Computed values

HSE gives antiperovskite AlCHo$_3$ a undoped Seebeck coefficient with scattering by density of states (300 K) of 11 μV/K, a undoped Seebeck coefficient with scattering by density of states (600 K) of 4 μV/K and a undoped Seebeck coefficient with scattering by density of states (900 K) of -9 μV/K. HSE06 + spin-orbit coupling gives orthorhombic BaCaSn (space group No. 62) a undoped Seebeck coefficient with scattering by density of states (300 K) of -904 μV/K, a undoped Seebeck coefficient with scattering by density of states (600 K) of -484 μV/K and a undoped Seebeck coefficient with scattering by density of states (900 K) of -329 μV/K. HSE06 + spin-orbit coupling predicts that tetragonal BeCd$_4$Te$_5$ (space group No. 82) has a undoped Seebeck coefficient with scattering by density of states (900 K) of -932 μV/K. r2SCAN + spin-orbit coupling gives skippenite (Bi$_2$Se$_2$Te) (remark: The undoped crystal's own electrons and holes change the coefficient by 10 μV/K or more up to 10¹⁹ per cm³ at 300 K, up to 10²⁰ at 600 K and up to 10²⁰ at 900 K, and the second set's often at heavier doping and lower temperature too. Those values, of which some even have their sign reversed, hang on the gap, and on giving electrons and holes the same relaxation time. r2SCAN usually makes a gap too narrow. HSE06 gives these bands a gap of 0.19 eV) a undoped Seebeck coefficient with scattering by density of states (300 K) of -158 μV/K, a undoped Seebeck coefficient with scattering by density of states (600 K) of -89 μV/K and a undoped Seebeck coefficient with scattering by density of states (900 K) of -62 μV/K.